Computed values

monoclinic gallium titanium oxide Ga2Ti7O6 in C2/m, at T = 300 K by DFT (r2SCAN) (remark: metallic, and in good metals electrons carry most of the heat; the lattice part leaves out scattering by electrons, so may be too high) => electronic contribution to the thermal conductivity at 300 K (Wiedemann–Franz law) 6.8 W m-1 K-1, lattice thermal conductivity κL 11 W m-1 K-1, lattice contribution to thermal conductivity in the isotopically pure limit 11 W m-1 K-1, phonon thermal conductivity for a grain size of 100 nm 6.8 W m-1 K-1, thermal diffusivity of the lattice 3.8 mm²/s, constant-volume heat capacity 2.82 MJ/(m³ K), Cv-weighted anharmonic phonon linewidth as % of frequency 0.78
cubic Hg2Mg2OF6 in Fd-3m by r²SCAN shifted to the HSE06 gap => E_onset (direct absorption, α = 10/μm) 4.63 eV, direct absorption coefficient at 589 nm 0.00 per μm, theoretical maximum power conversion efficiency of a 0.5 μm thick solar cell from direct absorption 0.5 %
orthorhombic Cd3Zn2SSe4 in Imm2 by PET-MAD-S 1.6+D3(BJ) (machine-learned potential) => cell volume per atom 25.1 A^3/atom
hexagonal plutonium iridium boride PuIr3B2 in P6/mmm, ε_biax = +2.4% in the (0001) plane, all other strains zero by MACE-MPA-0 (machine-learned potential) => strain-induced change in total energy 27.29 meV atom⁻¹, mean in-plane normal stress in the tension-positive convention 12.57 GPa
(10-10) trigonal cobalt aluminum silicide Co2Al2Si surface in P-3m1, top layer a half layer of Si, then CoAl by DFT (r2SCAN) => average surface stress (fxx + fyy)/2 (positive in tension) 1.3 N/m
Ca3PdSi3 in Cmcm, (041) surface by DFT (r2SCAN) => γ_surf 0.97 J/m2
monoclinic magnesium vanadium oxide MgV3O9 in C2/c by DFT (r2SCAN) => elastic constant C11 45.8 GPa, elastic constant C12 17.7 GPa, elastic constant C13 10.3 GPa, elastic constant C22 61.1 GPa, elastic constant C23 25.2 GPa, elastic constant C33 45.3 GPa
PdPt3Zn4 in I4/mmm by DFT (r2SCAN) => size of the Zn NMR quadrupolar coupling CQ 6.32 MHz, frequency of the uppermost Zn NQR line 1.82 MHz
Na2Ca3Si6O16 in P-1, Al on Si's site, site 2i at 0.11 0.9 0.86 by hybrid DFT (HSE06) (remark: further charges may be stable) => acceptor level (0/−) above Ev 1.12 eV, acceptor level (0/−) below Ec 4.96 eV
monoclinic Ca8AuZn2 intermetallic in C2/m by DFT (r2SCAN) => elastic constant C44 14.6 GPa, elastic constant C55 9.2 GPa, elastic constant C66 15.5 GPa, elastic constant C15 -4.2 GPa, elastic constant C25 0.5 GPa, elastic constant C35 -1.6 GPa
rhombohedral silver niobium vanadium sulfide AgNb3VS8 in R3m by hybrid DFT (HSE06) => calculated energy band gap 0.00 eV
hexagonal terbium gold germanide TbAuGe in P6_3mc by hybrid DFT (HSE06) => carrier concentration n = p in the undoped material at 300 K 1.5e+20 per cm³, carrier concentration n = p in the undoped material at 600 K 1.9e+20 per cm³, carrier concentration n = p in the undoped material at 900 K 2.5e+20 per cm³
Sr2AuGa4Al3 in P-4m2 by DFT (r2SCAN) => average Bader volume of Sr 19.2 Å^3, average Bader volume of Au 27.3 Å^3, average Bader volume of Ga 25.7 Å^3, average Bader volume of Al 14.3 Å^3
monoclinic GaCuTeSe in Cc, Cu–Ga antisite pair, charge: 0 by r²SCAN+rVV10 => antisite pair formation energy (nearby sites) 0.88 eV
hexagonal PtCuAl2 intermetallic in P-6m2 by DFT (PBEsol) => incompressibility 148 GPa
monoclinic NiAgAl3 intermetallic in Cm by DFT (r2SCAN) => formation enthalpy -0.20 eV per atom
rhombohedral magnesium zirconium nitride MgZrN2 in R-3m, Al substituting for Zr (Al(Zr)), in the growth limit that most favours this defect by r²SCAN with HSE06 band edges => formation energy (EF = Eg/2) 1.88 eV
BaZnPF in P4/nmm, holes by r²SCAN+SOC (remark: The undoped crystal's own electrons and holes change the coefficient by 10 μV/K or more up to 10¹⁸ per cm³ at 600 K and up to 10¹⁹ at 900 K, and the second set's often at heavier doping and lower temperature too. Those values hang on the gap, and on giving electrons and holes the same relaxation time. r2SCAN usually makes a gap too narrow. HSE06 gives these bands a gap of 1.19 eV) => Seebeck coefficient at 900 K and a carrier concentration of 1e+18 cm⁻³ 9 uV/K, Seebeck coefficient at 900 K and a carrier concentration of 1e+19 cm⁻³ 456 uV/K, Seebeck coefficient at 900 K and a carrier concentration of 1e+20 cm⁻³ 304 uV/K, Seebeck coefficient at 900 K and a carrier concentration of 1e+21 cm⁻³ 108 uV/K
monoclinic SnI2 (tin diiodide) in C2/m by r²SCAN+rVV10 (remark: without LO-TO splitting) => highest optical phonon frequency at Γ 135 cm^-1
tetragonal lanthanum palladium platinum arsenide La2Pd3PtAs4 in P-4m2 by DFT (r2SCAN) => density 9.19 g/cc
C4H4CaO6 in C2/c, O vacancy, site 8f at 0.1 0.46 0.8 by r²SCAN+rVV10 with HSE06 band edges => transition level (2+/0) above Ev 1.11 eV, transition level (2+/0) below Ec 5.20 eV
orthorhombic strontium lanthanum aluminum oxide SrLaAl3O7 in Cmm2 by DFT (r2SCAN) => E_hull 2 meV atom⁻¹, crystal binding energy relative to isolated atoms 6.48 eV per atom, density 4.27 g/cc
trigonal potassium iridium silver hydride K2IrAgH6 in P-3m1, Mössbauer signal from 193Ir nuclei by DFT (r2SCAN) => isomeric shift of iridium referred to Ir metal 0.09 mm/s
half-Heusler GaLiSi, holes by r²SCAN+SOC (remark: The undoped crystal's own electrons and holes change the coefficient by 10 μV/K or more up to 10¹⁹ per cm³ at 600 K and up to 10²⁰ at 900 K, and the second set's often at heavier doping and lower temperature too. Those values hang on the gap, and on giving electrons and holes the same relaxation time. r2SCAN usually makes a gap too narrow. HSE06 gives these bands a gap of 0.54 eV) => Seebeck coefficient at 900 K and a carrier concentration of 1e+18 cm⁻³ 90 uV/K, Seebeck coefficient at 900 K and a carrier concentration of 1e+19 cm⁻³ 159 uV/K, Seebeck coefficient at 900 K and a carrier concentration of 1e+20 cm⁻³ 208 uV/K, Seebeck coefficient at 900 K and a carrier concentration of 1e+21 cm⁻³ 71 uV/K
triclinic Tl3GeTe3 in P-1 by hybrid DFT (HSE06) => smallest HSE06 direct gap between the first and second conduction bands near the band edge (up to 5 eV) 0.14 eV
AgMgCl4 in P21/c by hybrid DFT (HSE06) => largest absolute integrated magnetization in any Ag atomic sphere 0.41 μB, largest absolute integrated magnetization in any Cl atomic sphere 0.13 μB
tetragonal RhCuAg intermetallic in P4/nmm by DFT (r2SCAN) => EFG tensor eigenvalue Vzz for Ag 0.98 ×10²¹ V/m², (Vxx − Vyy)/Vzz at the Ag site 0.00
tetragonal La2Pd4AgGa3 intermetallic in P-4m2 by DFT (r2SCAN) => bare intraband plasma frequency ħω_p 4.52 eV, smallest principal Drude plasma energy ħω_p 3.59 eV, energy of the lowest plasmon mode 10.76 eV, −ε′/ε″ (633 nm) 0.59, solar-weighted absorptance of an optically thick sample 36 %, luminous transmittance T_lum for a 10 nm thin film 37 %
triclinic lead gold indium selenide PbAu8In7Se16 in P1 by HSEsol => density 7.06 g/cc, energy relative to the most stable decomposition products 29 meV atom⁻¹
tetragonal CoAu2Zn5 intermetallic in I4/mmm by DFT (r2SCAN) => g(EF) 0.23 per eV per atom
orthorhombic La2Au9Zn3 intermetallic in C222 by DFT (r2SCAN) => bare plasma frequency ωpl 4.17 eV, rms band velocity at the Fermi level 6.08 ×10⁵ m/s, bulk resistivity × electron mean free path 18.6 ×10⁻¹⁶ Ω m², minimum plasma energy ħω_p 3.95 eV, maximum plasma energy ħω_p 4.58 eV, best-axis ρλ 15.2 ×10⁻¹⁶ Ω m²
Nb2IrSi2 in P4/mbm by rMGGAC => mean density of states in a window of roughly ±0.2 eV centred on EF 0.766 states/eV per atom